Calculated properties

Q: What does r2SCAN+rVV10 give for ordered Hg0.5Cd0.5Te (P-4m2)?
A: The compressive thermal stress along a per unit temperature rise in a fixed cell at 300 K is 0.49 MPa/K, the b-axis thermal pressure coefficient at 300 K is 0.49 MPa/K and the temperature derivative of thermal pressure in the c direction at 300 K is 0.52 MPa/K.